According to r²SCAN with hybrid band edges, amorphous B₂Sr₂O₅ on a 4H-SiC substrate (remark: a learned potential made the glass; this method failed a lab check: barrier for electrons) has an electron barrier of 0.735 eV.
At the r²SCAN+rVV10 level, MoWSe₂S₂ (space group P3̄m1) shows an electrons per atom (filled shells, S 3p) of 4.3 and a band centre from the valence band top (filled shells, S 3p) of -4.30 eV.
At the r²SCAN level, Zr₂YbH₇ (space group I4mm) shows an absorption of a small sphere in water (400 to 700 nm) of 22 μm²/μm³ and an absorption of a small sphere in water (700 to 1350 nm) of 8.3 μm²/μm³.
According to r²SCAN, CaGeSe2 (space group P4/mmm) has an energy of formation of -1.20 eV per atom.
At the PBEsol level, CrReB₂ (space group Amm2) shows an energy of formation of -0.40 eV per atom.
According to r²SCAN, Au₄AgCa₂Si₃ (space group P4̄m2) has an absorption of a small sphere in water (400 to 700 nm) of 22 μm²/μm³ and an absorption of a small sphere in water (700 to 1350 nm) of 7.4 μm²/μm³.
At the r²SCAN level, Zn₂Pd₂La (space group Fmmm) shows a volume of 19.4 Å³ per atom.
At the r²SCAN level, PdLa₃Si₂ (space group Pnma) shows an energy of formation of -0.83 eV per atom.
According to r²SCAN, Ni₂TiMgSb₂ (space group I4̄2d) has an energy above hull of 0.0 meV/atom, a cohesive energy of 4.09 eV/atom, a density of 6.81 g/cm³ and a formation energy with spin-orbit coupling of -0.618 eV/atom.
According to r²SCAN, Sn₂Pt₉Hf (space group P4/mmm) has a reflectance (450 nm) of 59 %, a reflectance (550 nm) of 61 %, a reflectance (633 nm) of 58 % and a reflectance (650 nm) of 56 %.
At the HSE06 level, Sr₂P₂O₇ (space group P1̄) shows a net moment of 0.00 μB per atom.
At the r²SCAN with spin–orbit coupling level, electrons in CaP (space group P-62m) (remark: The undoped crystal's own electrons and holes change the coefficient by 10 μV/K or more up to 10¹⁸ per cm³ at 600 K and up to 10¹⁹ at 900 K, and the second set's often at heavier doping and lower temperature too. Those values hang on the gap, and on giving electrons and holes the same relaxation time. r2SCAN usually makes a gap too narrow. HSE06 gives these bands a gap of 0.97 eV) shows a highest power factor over relaxation time (300 K) of 17 ×10¹⁰ W/(m K² s), a highest power factor over relaxation time (600 K) of 61 ×10¹⁰ W/(m K² s) and a highest power factor over relaxation time (900 K) of 110 ×10¹⁰ W/(m K² s).
According to PBEsol, Cu₃La₂Ba₁₀O₆N₆ (space group Immm) has a surface energy of the lowest termination of the easiest face of 0.25 J/m².
According to r²SCAN+rVV10, CdHgPBr (space group Pmma) has an electrons per atom (filled shells, Hg 5d) of 9.9, a band centre from the valence band top (filled shells, Hg 5d) of -6.20 eV, an electrons per atom (filled shells, Cd 4d) of 10, a band centre from the valence band top (filled shells, Cd 4d) of -7.92 eV, an electrons per atom (filled shells, P 3p) of 4.4 and a band centre from the valence band top (filled shells, P 3p) of -1.81 eV.
At the r²SCAN+rVV10 with HSE06 band edges level, R-3m KErS2(10-14) on P-4m2 AlInP2(100) [zincblende (110)] (remark: 4f levels left out) shows a valence offset (film less substrate) of -0.99 eV and a conduction offset (film less substrate) of 0.03 eV.
At the r²SCAN level, AgPd₂Sc₄ (space group R3̄m) shows a plasma frequency of 3.49 eV, a rms Fermi velocity of 3.56 ×10⁵ m/s, a resistivity times mean free path of 15.1 ×10⁻¹⁶ Ω m², a lowest plasma frequency of 3.40 eV, a highest plasma frequency of 3.68 eV and a resistivity times mean free path along best axis of 13.3 ×10⁻¹⁶ Ω m².
At the HSE06+BSE level, Ca2Cl3F (space group Pmn21) shows a binding energy of the lowest direct exciton of 0.994 eV and a refractive index at 589 nm with excitons of 1.839.
At the r²SCAN level, Pd4CuSn (space group C2/m) shows a mean Bader basin volume (Pd) of 16.1 Å³, a mean Bader basin volume (Cu) of 11.7 Å³ and a mean Bader basin volume (Sn) of 15.0 Å³.
According to HSE06, Ca on Ti's site in orthorhombic CaTiO3 (space group Pnma) (remark: further charges may be stable; By its imaginary polar vibration the perfect crystal would distort at 0 K, and these numbers are for the undistorted form) has a transition level below conduction band (0/-1) of 3.27 eV, a transition level above valence band (-1/-2) of 0.82 eV and a transition level below conduction band (-1/-2) of 3.10 eV.
At the r²SCAN+DMFT at 600 K with a fixed double counting, paramagnetic level, TaHf₄ScGe₄ (space group P4/m) shows a paramagnet's gap by DMFT of 0.0 eV, a mass enhancement by DMFT of 1.01, an electronic heat capacity coefficient γ by DMFT, per formula unit of 17.9 mJ/(mol K²), a largest instantaneous local moment along one axis by DMFT of 1.66 μB and a paramagnet's largest lasting local moment along one axis by DMFT of 0.07 μB.
At the r²SCAN level, PuSe (space group R3̄m) shows a permittivity at 633 nm (ε1) of -1.5 and a permittivity at 633 nm (ε2) of 8.6.
At the r²SCAN+U level, FeBaTeO₆ (space group P312) shows a net moment of 0.44 μB per atom.
According to r²SCAN, Os₄Sr₇O₁₉ (space group C2/m) has a mean phonon frequency of 312 cm-1, a Debye temperature of the mean phonon frequency of 598 K, a widest phonon gap of 91 cm-1, a zero point energy of 57.9 meV/atom and an isochoric specific heat at 298 K of 0.358 J/(g K).
According to r²SCAN+U, Cu2FeSbO6 (space group P1) has a largest spin moment within a sphere of 3.96 μB.
At the r²SCAN+rVV10 with HSE06 band edges level, a lithium substitutional on cadmium (Li(Cd)) in Zn₄CdTe₄S (space group Imm2) (in the growth regime where the defect forms most readily) shows a formation energy with Fermi level at valence band top (charge 0) of 0.68 eV and a formation energy with Fermi level at valence band top (charge -1) of 0.73 eV.
According to HSE06, RuSrBa₂O₆ (space group I4/m) has an electronic permittivity of 4.91, a refractive index of 2.22, a birefringence of 0.047, a reflectance below the gap of 0.143 and an electronic polarisability of 21.0 Å³ per formula unit.
According to r²SCAN, CrMg₃N₃ (space group P6₃/mmc) has a mean Bader basin volume (Mg) of 5.5 Å³, a mean Bader basin volume (Cr) of 16.3 Å³ and a mean Bader basin volume (N) of 18.5 Å³.
According to r²SCAN+U, MgV2O5 (space group Cmcm) has a mean on site force constant (Mg) of 155 N/m, a mean on site force constant (V) of 578 N/m and a mean on site force constant (O) of 252 N/m.
At the r²SCAN+U level, MnLaSrSbO₆ (space group Pc) shows a shear modulus of 64 GPa and a Young's modulus of 167 GPa.
According to r²SCAN, Ru₄Y₃Ge₁₃ (space group Pm3̄n) has a field gradient Vzz (Y) of 8.61 ×10²¹ V/m², a field gradient's asymmetry (Y) of 0.00, a field gradient Vzz (Ru) of 2.67 ×10²¹ V/m², a field gradient's asymmetry (Ru) of 0.00, a quadrupole coupling size (Ru) of 29.7 MHz and a highest NQR line (Ru) of 8.90 MHz.
At the HSE06 level, stannite ZnCu₂SiTe₄ (temperature: 300) shows a lattice thermal conductivity in its best direction at 300 K by the Boltzmann equation in HSE06 of 7.75 W/(m K), a mean lattice thermal conductivity with one isotope of each element at 300 K by the Boltzmann equation in HSE06 of 7.37 W/(m K), a share of the heat-carrying phonons' scattering that is by four-phonon collisions at 300 K by the Boltzmann equation in HSE06 of 15.1 %, a free path beyond which half of the heat is carried at 300 K by the Boltzmann equation in HSE06 of 127.0 nm, a lattice thermal conductivity along a at 300 K by the Boltzmann equation in HSE06 of 7.75 W/(m K) and a lattice thermal conductivity along b at 300 K by the Boltzmann equation in HSE06 of 7.75 W/(m K).
According to r²SCAN+SOC, NbTa₃C₄ (space group R3̄m) has an energy of formation of -0.73 eV per atom.